Computed values

C8H6N4O2 in P21/c, monoclinic was studied in r2SCAN+rVV10, where its hole mass (along a) equals 0.97 m_e.
Within DFT (r2SCAN), B2Fr2HfO6 in R-3m, rhombohedral is found to have a hole mass (in the ab plane) of 1.3 m_e.
Li2AcPuO6 in R-3 was studied in DFT (r2SCAN), where its hole mass (in the ab plane) equals 7.9 m_e and its hole mass (along c) equals 9.3 m_e.
Within DFT (r2SCAN), Be2F6Mg in C2/c, monoclinic is found to have a hole mass (along c) of 4.9 m_e.
C22H22Cl2CuN2O8S2 in P-1, triclinic was studied in r2SCAN+rVV10, where its hole mass (at 6° from a) equals 34 m_e.
Within r2SCAN+rVV10, KBiIn2Cl6 in R3 is found to have a hole mass (in the ab plane) of 4.3 m_e and a hole mass (along c) of 2.9 m_e.
ordered WSe0.5S1.5 in Pm, monoclinic was studied in r2SCAN+rVV10, where its hole mass (along a) equals 0.69 m_e, its hole mass (along b) equals 0.69 m_e and its hole mass (normal to the ab plane) equals 0.79 m_e.
C3H5AgOS2 in P21/c, monoclinic was studied in r2SCAN+rVV10, where its hole mass (along c) equals 1.6 m_e and its hole mass (along b) equals 2.8 m_e.
Within DFT (r2SCAN), ZnGa2O4 in Imma is found to have a hole mass (along a) of 0.84 m_e and a hole mass (along b) of 12 m_e.
Na3SbSc2Te6 in C2/m, monoclinic was studied in r2SCAN+rVV10, where its hole mass (at 5° from a) equals 0.52 m_e, its hole mass (along b) equals 0.75 m_e and its hole mass (at 5° from the normal to the ab plane) equals 4.8 m_e.
ErGdH2I4 in P-6m2, hexagonal was studied in r2SCAN+rVV10, where its hole mass (in the ab plane) equals 1.4 m_e and its hole mass (along c) equals 1.1 m_e.
KFePdO4 in P2/m was studied in r2SCAN+U, where its hole mass (along b) equals 0.83 m_e and its hole mass (along a) equals 12 m_e.
Within DFT (r2SCAN), AuO6Se2Sr in C2/c, monoclinic is found to have a hole mass (along b) of 19 m_e.
Within DFT (r2SCAN), Cu4Mo5O17 in P-1 is found to have a hole mass (at 33° from the normal to the bc plane) of 4.5 m_e, a hole mass (at 33° from b) of 5.9 m_e and a hole mass (at 15° from the normal to the ab plane) of 28 m_e.
C8H7N3O3S in P-1, triclinic was studied in r2SCAN+rVV10, where its hole mass (at 4° from [10−1]) equals 2.9 m_e and its hole mass (at 22° from the normal to the bc plane) equals 6.2 m_e.
Within DFT (r2SCAN), Al3BC3 in P63cm, hexagonal is found to have a hole mass (in the ab plane) of 1.7 m_e and a hole mass (along c) of 0.85 m_e.
CoCrCl6 in C2 was studied in r2SCAN+U+rVV10, where its hole mass (at 2° from the normal to the ab plane) equals 4.0 m_e, its hole mass (along b) equals 4.9 m_e and its hole mass (at 2° from a) equals 15 m_e.
C24H16N8O12 in P-1, triclinic was studied in r2SCAN+rVV10, where its hole mass (along a) equals 41 m_e.
Within r2SCAN+rVV10, AsLi2RbSe4 in I-42m, tetragonal is found to have a hole mass (in the ab plane) of 2.0 m_e and a hole mass (along c) of 1.9 m_e.
Within DFT (r2SCAN), H6Li2MnNa in R3, rhombohedral is found to have a hole mass (in the ab plane) of 5.1 m_e and a hole mass (along c) of 9.6 m_e.
chromium vanadate in Imma, orthorhombic was studied in r2SCAN+U, where its hole mass (along b) equals 1.6 m_e, its hole mass (along c) equals 1.6 m_e and its hole mass (along a) equals 1.8 m_e.
Cr2Mg3O8 in C2221, orthorhombic was studied in r2SCAN+U, where its hole mass (along c) equals 8.5 m_e, its hole mass (along a) equals 21 m_e and its hole mass (along b) equals 30 m_e.
Ag3Br2F6U in C2/m, monoclinic was studied in r2SCAN+U, where its hole mass (along b) equals 1.5 m_e, its hole mass (at 28° from the normal to the ab plane) equals 1.5 m_e and its hole mass (at 9° from [10−1]) equals 3.4 m_e.
Within r2SCAN+rVV10, Ho2Li3NdTe6 in C2/m, monoclinic is found to have a hole mass (normal to the ab plane) of 0.26 m_e, a hole mass (along b) of 1.3 m_e and a hole mass (along a) of 1.3 m_e.